Simulation summary

Q: What does GGA-PBEsol give for trigonal Mg2Zn4SeTe5 in P3m1, No. 156?
A: The volume of the conventional unit cell is 343.5 Å³ and the number of atoms in the cell is 12.

Task: estimate the r2SCAN+rVV10 result for triclinic C15H20Cl2N2Ru in P-1, No. 2.
Answer: cell volume V 732.8 Å³ and number of atoms in the cell 80

Task: estimate the SevenNet-l3i5 (machine-learned potential) result for trigonal MgZn2S3 in P3m1, No. 156.
Answer: unit-cell volume (6 atoms) 127.0 Å³

Task: estimate the PBE+D3(BJ) result for trigonal Ga4TeSeS2 in P3m1, No. 156.
Answer: volume of the conventional unit cell 195.4 Å³, number of formula units Z 1 and volume per atom 24.42 Å³

Task: estimate the HISS+SOC result for K2YBiS4 in P2/m.
Answer: unit-cell volume 211.1 Å³ and number of atoms in the cell 8

Task: estimate the r2SCAN+rVV10 result for orthorhombic RaSbO2Cl in Cmcm, No. 63.
Answer: cell volume V (20 atoms) 438.0 Å³

Q: What does r²SCAN give for KTi2F7 in I4/mmm?
A: The cell volume (Z = 2) is 253.8 Å³.

Task: estimate the HSE result for rhombohedral Li2Ba2TeO6 in R-3m, No. 166.
Answer: cell volume V (hexagonal axes) 446.8 Å³, number of formula units Z 3 and volume per atom 13.54 Å³

Q: What does r²SCAN give for tetragonal ordered Ta0.5Nb1.5CN in I4/mmm, No. 139?
A: The unit cell volume (16 atoms) is 175.3 Å³ and the volume per atom is 10.95 Å³.

Task: estimate the r2SCAN+rVV10 result for orthorhombic SnTeSe in Pmn2_1, No. 31.
Answer: cell volume V 353.4 Å³ and number of formula units Z 4

Q: What does GGA-PBEsol give for 4H-ZnS?
A: The cell volume V is 153.6 Å³ and the number of atoms in the cell is 8.

Task: estimate the r²SCAN result for monoclinic Sc7Ti2TaN10 in P2/m, No. 10.
Answer: conventional cell volume 215.8 Å³ and number of atoms in the cell 20

Q: What does r2SCAN+rVV10 give for SnO2 in P3221?
A: The unit cell volume is 139.0 Å³ and the number of formula units Z is 3.

Task: estimate the r2SCAN+rVV10 result for Os3Ge3As4 in Im-3m.
Answer: conventional cell volume 659.6 Å³ and number of atoms in the cell 40

Task: estimate the DFT-LDA result for cubic Mn3Ge in Pm-3m, No. 221.
Answer: unit cell volume 45.10 Å³ and number of formula units Z 1

Q: What does r²SCAN give for monoclinic Rb2U2O7 in C2/m, No. 12?
A: The volume of the unit cell is 411.4 Å³ and the number of atoms in the cell is 22.